Computed values

According to r2SCAN+U, B1 Ni2 O6 V1 (Pnma) has a unit-cell volume of 365.6 Å³ and a number of atoms in the cell of 40.

According to r²SCAN, B2 Ca1 La1 Pd8 (P6/mmm) has a unit-cell volume (Z = 1) of 196.9 Å³.

According to HSE06+D3(BJ), Cl1 Sb1 Se1 (P63mc) has a unit-cell volume (6 atoms) of 160.2 Å³.

At the r²SCAN level, Hf5VSi4 (P4/m) shows a unit-cell volume of 172.7 Å³ and a number of formula units Z of 1.

According to PBEsol, Cu1 Se2 Zn1 (R3m) has a unit-cell volume (hexagonal axes) of 252.4 Å³, a number of formula units Z of 3 and a volume per atom of 21.04 Å³.

At the HISS+SOC level, Al1 As1 Ga3 P2 Sb1 (Pmm2) shows a unit-cell volume of 180.5 Å³ and a number of formula units Z of 1.

At the PBEsol level, Li5 Mg1 Si2 (P-4m2) shows a unit-cell volume of 120.4 Å³, a number of atoms in the cell of 8 and a volume per atom of 15.05 Å³.

At the r²SCAN level, Ag1 In5 Te3 (P-62m) shows a unit-cell volume (9 atoms) of 271.5 Å³ and a volume per atom of 30.17 Å³.

According to r2SCAN+rVV10, Cl1 Rh1 Te1 (P21/m) has a unit-cell volume of 139.6 Å³ and a number of atoms in the cell of 6.

According to PW91, Au1 Br3 Na1 (C2/m) has a unit-cell volume of 639.8 Å³, a number of atoms in the cell of 20 and a volume per atom of 31.99 Å³.

According to LDA, Ba1 Ge2 Sn1 (Cmcm) has a unit-cell volume (Z = 4) of 411.6 Å³ and a volume per atom of 25.73 Å³.

At the HSE06 level, HfCo2In (Fm-3m) (remark: doubtful) shows a unit-cell volume of 261.4 Å³ and a number of atoms in the cell of 16.

At the r²SCAN level, Mo3 O8 Zn2 (P63mc) shows a unit-cell volume (Z = 2) of 285.5 Å³.

At the MACE-MPA-0 (machine-learned potential) level, Cu1 La1 O1 Se1 (P4/nmm) shows a unit-cell volume (Z = 2) of 147.2 Å³.

At the LC-ωPBE level, Al4 As7 Ga3 (I-4m2) shows a unit-cell volume (Z = 2) of 614.0 Å³.

At the BLYP level, zinc-blende CdTe (F-43m) shows a unit-cell volume of 310.3 Å³ and a number of formula units Z of 4.